Calculated properties

| formula | symmetry | functional | result |
|---|---|---|---|
| monoclinic C4H2N4S4 | C2/c | HSE06+D3 | unit-cell volume 844.2 Å³; number of atoms in the cell 56; volume per atom 15.08 Å³ |
| Li4SrBi2 | R-3m | r2SCAN | unit-cell volume (hexagonal axes, 21 atoms) 516.8 Å³ |
| monoclinic C8H4MnO4 | P2/c | r²SCAN+rVV10 | unit-cell volume (Z = 2) 345.4 Å³; volume per atom 10.16 Å³ |
| cubic ZrPtGe | F-43m | PBE | unit-cell volume (Z = 4) 237.9 Å³ |
| tetragonal KLaRu2O6 | P4/mmm | PBEsol | unit-cell volume 119.2 Å³; number of formula units Z 1; volume per atom 11.92 Å³ |
| CsCu3TiSe4 | P21/m | r2SCAN | unit-cell volume 449.6 Å³; number of formula units Z 2 |
| rhombohedral ordered Ga0.2Al0.8P | R3m | PBEsol | unit-cell volume (hexagonal axes, 30 atoms) 612.0 Å³; volume per atom 20.40 Å³ |
| rhombohedral Mg2TiHfO6 | R3 | PBEsol | unit-cell volume (hexagonal axes) 322.7 Å³; number of formula units Z 3 |
| Ba2Ca2Cd2AsPBi2 | Cm | r2SCAN | unit-cell volume 626.6 Å³; number of atoms in the cell 20 |
| hexagonal NbMoN2Br2 | P-6m2 | PBE+D3(BJ) | unit-cell volume 92.98 Å³; number of atoms in the cell 6 |
| orthorhombic LaAu | Cmcm | PBEsol | unit-cell volume 212.5 Å³; number of formula units Z 4 |
| rhombohedral Sn4As3 | R-3m | r2SCAN | unit-cell volume (hexagonal axes, 21 atoms) 533.6 Å³ |
| tetragonal Sb2OSe2 | P4/nmm | PBE+D4 | unit-cell volume 222.4 Å³; number of formula units Z 2 |
| monoclinic CdHgSb2As2 | Pm | PBEsol | unit-cell volume (6 atoms) 148.1 Å³ |
| orthorhombic Sc2ZnAl3 | Fmmm | r2SCAN | unit-cell volume (48 atoms) 862.1 Å³ |
| monoclinic Ni3Al5 | C2/m | PET-OMat-S (machine-learned potential) | unit-cell volume (Z = 2) 213.0 Å³ |
| orthorhombic CsAgZnSe2 | Cmme | MACE-MPA-0 (machine-learned potential) | unit-cell volume 616.1 Å³; number of atoms in the cell 20; volume per atom 30.81 Å³ |
| Ni2RhAl3 | P3m1 | r2SCAN | unit-cell volume 78.44 Å³; number of atoms in the cell 6 |
| trigonal Sc2Ti3N4 | P-3m1 | SevenNet-0 (machine-learned potential) | unit-cell volume 102.7 Å³; number of formula units Z 1 |
| cubic FeSeS | P213 | HSE06 | unit-cell volume (Z = 4) 176.4 Å³ |
| tetragonal strontium hafnate | I4/mcm | SCAN+rVV10 | unit-cell volume (20 atoms) 268.1 Å³ |
| monoclinic Sc8IrAg2 | C2/m | r2SCAN | unit-cell volume 472.6 Å³; number of atoms in the cell 22 |
| Hf5ZrN6 | P3m1 | r2SCAN | unit-cell volume (Z = 1) 140.3 Å³ |
| AgNbP2 | R-3m | vdW-DF-C09 | unit-cell volume (hexagonal axes) 201.2 Å³; number of formula units Z 3 |
| cubic Rb3CrH6 | Fm-3m | B1WC | unit-cell volume (Z = 4) 665.4 Å³ |
| Ni6Au2SnPb11 | Pm | PBEsol | unit-cell volume (Z = 1) 437.0 Å³ |
| cubic titanium phosphide | Fm-3m | AM05 | unit-cell volume 119.3 Å³; number of formula units Z 4 |
| B3 beryllium sulfide | - | PBE | unit-cell volume 116.6 Å³; number of formula units Z 4 |
| rhombohedral Ba2La2MgTi3O12 | R-3m | r2SCAN | unit-cell volume (hexagonal axes) 746.4 Å³; number of atoms in the cell 60 |
| Hf5CoZn4 | P4/mmm | PET-OMat-S (machine-learned potential) | unit-cell volume 175.1 Å³; number of formula units Z 1; volume per atom 17.51 Å³ |
| tetragonal TiGeO4 | I41/amd | PET-OMat-S+D3(BJ) (machine-learned potential) | unit-cell volume (24 atoms) 254.8 Å³ |
| rhombohedral SrAl2ZrO6 | R32 | LDA | unit-cell volume (hexagonal axes) 297.6 Å³; number of atoms in the cell 30 |